When Hg1 Rb1 Te1 Tl1 (F-43m) is calculated with r²SCAN, the volume of the unit cell is 577.1 Å³ and the number of atoms in the cell is 16. We ran HSE06 on Au1 Hf2 (I4/mmm) and found that its unit cell volume is 123.1 Å³ and its number of formula units Z is 2.